DFT results

D03 Fe₃Ga (space group Fm-3m, No. 225) by OFR2 -> cell volume V 185.0 Å³, number of atoms in the cell 16